Calculated properties

V2Pt2Se5Te3 [P3m1] by DFT (LDA) => degree of spin polarisation around EF 54.79 %, highest spin moment of any atom 1.407 μB
CrC [Fm-3m], -1% biaxial strain in the (001) plane by DFT-PBEsol (remark: doubtful) => degree of spin polarisation around EF 33.58 %, highest spin moment of any atom 0.600 μB
InTiAl2Sb4 [I-4] by BLYP => degree of spin polarisation around EF 96.76 %, highest spin moment of any atom 0.825 μB
Ni2Cu4Al [R3m], biaxially strained by -0.8% in the (0001) plane by DFT-r2SCAN (remark: doubtful) => degree of spin polarisation around EF -37.18 %